First-principles data

r²SCAN, against HSE06's band edges gives a sodium atom occupying a magnesium lattice site in MgB$_9$N (R-3m) a defect's acceptor level, above the valence-band top of 0.61 eV, a defect's deepest level, from the nearer band edge of 0.61 eV and a peak of the defect's emission of 1.42 eV.
PBEsol+U gives TaVO$_4$ (I4$_1$md) (remark: without LO-TO splitting) a top optical phonon of 836 cm⁻¹.
r²SCAN+U predicts that Na$_2$CoCl$_4$ (Pnma) (300 K) has a lattice thermal conductivity of 1.0 W/(m K), an isotopically pure lattice thermal conductivity of 1.0 W/(m K), a lattice thermal conductivity in 100 nm grains of 0.88 W/(m K), a lattice thermal diffusivity of 0.65 mm²/s, an isochoric heat capacity of 1.56 MJ/(m³ K) and a heat capacity weighted anharmonic linewidth percent of frequency of 5.7.
DFT (r2SCAN) gives YTa2Ge2 (I4/mmm) a states at Fermi level with spin-orbit coupling of 0.31 per eV per atom.